{"formula": "TaB4", "sg": "P63/mmc", "xc": "HSE06", "conventional cell volume [Å³]": 86.62, "number of formula units Z": 2}
{"formula": "BaSrAg2P2", "sg": "P-3m1", "xc": "vdW-DF2", "conventional cell volume [Å³]": 162.9, "number of formula units Z": 1}
{"formula": "Rb4Si11O24", "sg": "P-4", "xc": "r2SCAN", "volume of the conventional unit cell (39 atoms) [Å³]": 673.9}
{"formula": "NiSi2", "sg": "Fm-3m", "xc": "PBEsol", "unit cell volume [Å³]": 156.5, "number of atoms in the cell": 12}
{"formula": "CdSb2TiS6", "sg": "R3", "xc": "PBE", "cell volume V (hexagonal axes) [Å³]": 701.7, "number of atoms in the cell": 30}
{"formula": "Bi3SbSe6", "sg": "P21/m", "xc": "PBEsol", "unit cell volume (20 atoms) [Å³]": 564.8}
{"formula": "RbLi2H3", "sg": "Immm", "xc": "r2SCAN", "volume of the unit cell (Z = 2) [Å³]": 159.0}
{"formula": "GdAgTi2O6", "sg": "Pmc21", "xc": "r2SCAN", "unit cell volume [Å³]": 227.4, "number of formula units Z": 2, "volume per atom [Å³]": 11.37}
{"formula": "Zn2HgO3", "sg": "R-3m", "xc": "PBEsol", "volume of the unit cell (hexagonal axes, 18 atoms) [Å³]": 215.0, "volume per atom [Å³]": 11.94}
{"formula": "AlTiN2", "sg": "R-3m", "xc": "r2SCAN", "volume of the conventional unit cell (hexagonal axes) [Å³]": 107.0, "number of formula units Z": 3, "volume per atom [Å³]": 8.920}
{"formula": "Rb2MgH4", "sg": "I4/mmm", "xc": "LDA", "volume of the conventional unit cell [Å³]": 223.7, "number of formula units Z": 2}
{"formula": "CoNi2Ag3", "sg": "Cm", "xc": "PET-OMat-S (machine-learned potential)", "conventional cell volume (12 atoms) [Å³]": 174.5}
{"formula": "beta-InSe", "xc": "LDA", "unit cell volume [Å³]": 227.6, "number of formula units Z": 4}
{"formula": "ScHfW3C5", "sg": "Pmn21", "xc": "r2SCAN", "conventional cell volume [Å³]": 219.2, "number of atoms in the cell": 20}
{"formula": "AgInSi", "sg": "I4mm", "xc": "rev-vdW-DF2", "unit cell volume [Å³]": 117.1, "number of formula units Z": 2}
{"formula": "ScCoRu", "sg": "Imma", "xc": "r2SCAN", "unit cell volume (12 atoms) [Å³]": 180.6}